First-principles data

r2SCAN run on Cr3 Cs1 S5 (No. 12) finished: magnetic moment per formula unit = 3.00 μB
PBE+U run on K2Sb2Co2O7 (C2/m) finished: magnetic moment per formula unit = 0.00 μB